Computed values

anatase TiO2 in I41/amd by SevenNet-0 (machine-learned potential) => cell volume V 140.9 Å³, number of formula units Z 4, volume per atom 11.74 Å³
Si2CGe in Pm by GGA-PBEsol => cell volume V (Z = 3) 178.4 Å³
KNaFe2Se4 in I-4 by r2SCAN+rVV10 => cell volume V 428.0 Å³, number of atoms in the cell 16
DyHS in P-6m2 by r²SCAN => cell volume V (Z = 1) 45.15 Å³, volume per atom 15.05 Å³